YBi2O4Cl in P4/mmm by r2SCAN → yttrium electric field gradient (V_zz) -2.38 ×10²¹ V/m², asymmetry parameter η of the Y EFG tensor 0.00, bismuth electric field gradient (V_zz) -25.7 ×10²¹ V/m², asymmetry parameter η of the Bi EFG tensor 0.00, Bi NQCC (absolute value) 262 MHz, highest Bi NQR frequency 43.7 MHz
KNa2CrO4 in I222, orthorhombic by r2SCAN+U → Na NQCC (absolute value) 5.01 MHz, highest Na NQR frequency 2.51 MHz, chromium electric field gradient (V_zz) 9.94 ×10²¹ V/m², asymmetry parameter η of the Cr EFG tensor 0.17, Cr NQCC (absolute value) 36.0 MHz, highest Cr NQR frequency 18.1 MHz
Rb2ZnGeSe4 in I-42m, tetragonal, at T = 300 K by r2SCAN+rVV10 → lattice thermal conductivity along the a axis within a single 100 nm grain 0.91 W/m-K, lattice thermal conductivity along the b axis within a single 100 nm grain 0.91 W/m-K, intragranular κ_lat along the c axis (grain size 100 nm) 2.8 W/m-K
NaSrFeH6 in F-43m, cubic by r2SCAN → net magnetization 0.00 μB per atom